Computed values

| Crystal | Symmetry | Functional | Remark | Result |
|---|---|---|---|---|
| Hg8MgSr7S16 | P-1, no. 2 | HSEsol | - | cell volume (Z = 1) 924.8 Å³ |
| TiGeO4 | P63mc | PET-MAD-S 1.6 (machine-learned potential) | - | cell volume 269.7 Å³; number of atoms in the cell 12; volume per atom 22.47 Å³ |
| ReK2I2Cl4 | I4/mmm, no. 139 | r2SCAN+rVV10 | - | cell volume (18 atoms) 549.4 Å³ |
| Ti5Ge3 | P63/mcm, no. 193 | MS2 | - | cell volume 252.5 Å³; number of formula units Z 2 |
| KAgH3 | I4/mmm | vdW-DF2 | - | cell volume 309.1 Å³; number of formula units Z 4; volume per atom 15.46 Å³ |
| TaBa3P3O | Pnma, no. 62 | r2SCAN+rVV10 | - | cell volume (Z = 4) 960.3 Å³ |
| MoTaN2 | P-6, no. 174 | PET-OMat-S (machine-learned potential) | - | cell volume (Z = 3) 134.0 Å³; volume per atom 11.17 Å³ |
| arsenopyrite-type OsAsS | - | LDA | - | cell volume (12 atoms) 190.0 Å³; volume per atom 15.83 Å³ |
| Sn2AsP | R-3m, no. 166 | r²SCAN | - | cell volume (hexagonal axes) 270.7 Å³; number of formula units Z 3 |
| Ga2Zn6Ca3Sr | R3m, no. 160 | r2SCAN+SOC | - | cell volume (hexagonal axes) 732.0 Å³; number of formula units Z 3 |
| PtAsSe | Pbcn | HSE06+D3 | - | cell volume 492.5 Å³; number of atoms in the cell 24; volume per atom 20.52 Å³ |
| Cs4AuHCl2 | P2/m | PBEsol | - | cell volume (8 atoms) 322.0 Å³; volume per atom 40.25 Å³ |
| In5CoHo | P4/mmm, no. 123 | PBE | - | cell volume 157.5 Å³; number of atoms in the cell 7 |
| Mg2Si | Fm-3m | PBEsol | - | cell volume 257.3 Å³; number of atoms in the cell 12 |
| Ga3In4P2As5 | R3m, no. 160 | MACE-MPA-0 (machine-learned potential) | - | cell volume (hexagonal axes, Z = 3) 1109 Å³; volume per atom 26.41 Å³ |
| Y5Se3 | Pnma | r²SCAN | - | cell volume 778.6 Å³; number of atoms in the cell 32 |
| TiZrC2 | P-3m1, no. 164 | r²SCAN | - | cell volume 139.5 Å³; number of formula units Z 3; volume per atom 11.62 Å³ |
| Al4PAs2Sb | I-4, no. 82 | PBEsol | - | cell volume 379.4 Å³; number of atoms in the cell 16 |
| Rb3SeO4F | P-43m, no. 215 | PBEsol | - | cell volume (9 atoms) 189.6 Å³ |
| Co4FeCrGe2 | R-3m, no. 166 | PET-OMat-S (machine-learned potential) | - | cell volume (hexagonal axes) 284.7 Å³; number of formula units Z 3; volume per atom 11.86 Å³ |
| LuHfCo4 | F-43m | r²SCAN | - | cell volume (Z = 4) 337.2 Å³; volume per atom 14.05 Å³ |
| BiTl2IrO8 | Cmmm, no. 65 | SevenNet-l3i5 (machine-learned potential) | - | cell volume 342.2 Å³; number of atoms in the cell 24 |
| PtIrW2 | P4/mmm, no. 123 | r²SCAN | - | cell volume 60.31 Å³; number of atoms in the cell 4 |
| Ni5Mn2Cr | I4/mmm, no. 139 | PET-OMat-S (machine-learned potential) | - | cell volume 184.3 Å³; number of formula units Z 2 |
| Ti4Si3Ge | P2/m | SevenNet-l3i5 (machine-learned potential) | doubtful | cell volume (8 atoms) 119.9 Å³ |
| Bi3In2Au6Sb | Pm, no. 6 | PBEsol | - | cell volume 284.4 Å³; number of atoms in the cell 12 |
| Cd4S2SeTe | I-42m, no. 121 | LDA | - | cell volume 425.2 Å³; number of formula units Z 2 |
| SrBiO3 | P21/c | r²SCAN | - | cell volume (Z = 4) 311.2 Å³; volume per atom 15.56 Å³ |
| AlInZn3S6 | R3, no. 146 | r²SCAN | - | cell volume (hexagonal axes) 710.8 Å³; number of formula units Z 3 |
| CoB | Pnma | BEEF-vdW | - | cell volume (8 atoms) 62.48 Å³ |
| NiCoHfSi2 | Cmme, no. 67 | PBEsol | - | cell volume (Z = 4) 261.6 Å³; volume per atom 13.08 Å³ |
| TaNbSn | I4mm | rVV10 | - | cell volume 118.2 Å³; number of atoms in the cell 6 |